NaAlO2 (space group Cm) | r²SCAN | cell volume: 689.4 Å³ | number of formula units Z: 14
Co2AgPd (space group P2/m) | PBEsol | cell volume (4 atoms): 52.76 Å³ | volume per atom: 13.19 Å³
Na4Br3F (space group Pm-3m) | PBE | cell volume: 198.4 Å³ | number of atoms in the cell: 8
Cs3(B12Cl12)I (space group R-3m) | r²SCAN | cell volume (hexagonal axes, 84 atoms): 2024 Å³ | volume per atom: 24.10 Å³
BaGa(BO3)F2 (space group P63/m) | r²SCAN | cell volume: 198.7 Å³ | number of atoms in the cell: 16
B2 ScMg (space group Pm-3m) | PBE | cell volume (Z = 1): 46.60 Å³
Pd6Au3Te (space group P21/m) | r²SCAN | cell volume: 330.0 Å³ | number of formula units Z: 2
Pb3TiO4 (space group R3m) | r2SCAN+U+rVV10 | cell volume (hexagonal axes): 424.3 Å³ | number of formula units Z: 3 | volume per atom: 17.68 Å³
Co4Ga3Al (space group P4/mmm) | r²SCAN | cell volume: 92.32 Å³ | number of formula units Z: 1
Rb2CaMgSb2 (space group P-4m2) | PBEsol | cell volume: 217.8 Å³ | number of formula units Z: 1
SbVS4 (space group P-6m2) | PBE+D3(BJ) | cell volume: 115.5 Å³ | number of atoms in the cell: 6
SrCaY4O8 (space group F-43m) | LDA | cell volume (56 atoms): 869.3 Å³ | volume per atom: 15.52 Å³
C10H10Au2Cl2N2Se2 (space group P-1) | r2SCAN+rVV10 | cell volume (56 atoms): 747.4 Å³
ScHf2Pt3 (space group Pmmn) | r²SCAN | cell volume (12 atoms): 222.8 Å³
CsTlSn2Te6 (space group P31) | r²SCAN | cell volume (Z = 3): 1250 Å³ | volume per atom: 41.65 Å³
ordered MgTe0.5Se0.5 (space group P-4m2) | OFR2 | cell volume: 116.5 Å³ | number of atoms in the cell: 4
SnGe3S2Se2 (space group R3m) | SG4 | cell volume (hexagonal axes): 508.2 Å³ | number of formula units Z: 3
Tl2BaO2 (space group R-3m) | r²SCAN | cell volume (hexagonal axes, 15 atoms): 346.2 Å³
Ir2Ag3 (space group R-3m) | SevenNet-l3i5 (machine-learned potential) | cell volume (hexagonal axes): 246.9 Å³ | number of atoms in the cell: 15
Ni2VAl (space group Fm-3m) | r²SCAN | cell volume: 189.9 Å³ | number of atoms in the cell: 16 | volume per atom: 11.87 Å³
Co7Si4 (space group P-6m2) | PBE | cell volume (Z = 1): 124.6 Å³
CaZnF4 (space group I41/a) | r2SCAN+rVV10 | cell volume (24 atoms): 298.8 Å³ | volume per atom: 12.45 Å³
Pt2Mo-type MoNi2 | MACE-MPA-0 (machine-learned potential) | cell volume (Z = 2): 74.48 Å³
wurtzite SiGe (space group P63mc) | optB88-vdW | cell volume: 87.37 Å³ | number of formula units Z: 2